Ba4Zn4N (I4/mmm) by DFT (r2SCAN) => conventional cell volume (18 atoms) 543.8 Å³, volume per atom 30.21 Å³
rhombohedral magnesium nitride (R$\bar{3}$c, no. 167) by PET-OMat-S (machine-learned potential) => conventional cell volume (hexagonal axes) 369.0 Å³, number of formula units Z 6
orthorhombic V$_{2}$ZrSnH$_{2}$ (Pmm2, no. 25) by DFT (PBE) => conventional cell volume 76.06 Å³, number of formula units Z 1, volume per atom 12.68 Å³
SrSnO2 (C2/c) by DFT (r2SCAN) => conventional cell volume (Z = 4) 273.0 Å³
trigonal Ti$_{7}$Fe$_{9}$Al$_{2}$ (P$\bar{3}$m1, no. 164) by DFT (r2SCAN) => conventional cell volume (18 atoms) 223.6 Å³
orthorhombic Gd$_{3}$Au$_{4}$Ge$_{4}$ (Immm, no. 71) by DFT (r2SCAN) => conventional cell volume (22 atoms) 449.0 Å³, volume per atom 20.41 Å³
hexagonal Ti$_{3}$SiN$_{2}$ (P6$_{3}$/mmc, no. 194) by PET-MAD-S 1.6 (machine-learned potential) => conventional cell volume (Z = 2) 136.7 Å³, volume per atom 11.39 Å³
triclinic Ba$_{4}$Sr$_{12}$LaAsS$_{16}$ (P$\bar{1}$, no. 2) by r2SCAN+rVV10 => conventional cell volume (68 atoms) 1951 Å³
monoclinic LaMg$_{11}$Al (C2/m, no. 12) by DFT (r2SCAN) => conventional cell volume (Z = 2) 609.2 Å³
trigonal Ga$_{3}$As$_{2}$Se (P$\bar{3}$m1, no. 164) by SevenNet-l3i5 (machine-learned potential) => conventional cell volume 119.3 Å³, number of atoms in the cell 6, volume per atom 19.88 Å³
monoclinic SnGe$_{2}$SeTe$_{2}$ (Cm, no. 8) by DFT (r2SCAN) => conventional cell volume (Z = 2) 340.0 Å³, volume per atom 28.33 Å³
monoclinic Cu$_{2}$PdGeO$_{5}$ (P2$_{1}$, no. 4) by DFT (r2SCAN) => conventional cell volume (Z = 8) 763.2 Å³